Computed values

Na$_{3}$CaPu$_{2}$S$_{6}$ [C2/m] by r2SCAN meta-GGA => magnetic moment at the Pu site 4.39 μ_B
TiFePt$_{2}$ [I4/mmm] by r2SCAN meta-GGA => magnetic moment at the Ti site -0.45 μ_B, magnetic moment at the Fe site 3.04 μ_B, magnetic moment at the Pt site 0.16 μ_B
Ni$_{3}$IrCu$_{2}$ [Fddd] by r2SCAN meta-GGA => magnetic moment at the Ir site 0.70 μ_B, magnetic moment at the Cu site 0.05 μ_B
NiPd14Sb [Amm2] by r2SCAN meta-GGA => magnetic moment at the Ni site 1.07 μ_B